Calculated properties

## SnPb3S4 in Pm, monoclinic
r²SCAN+rVV10 results
ρ: 7.01 g/cm3
atomization energy per atom: 3.76 eV/atom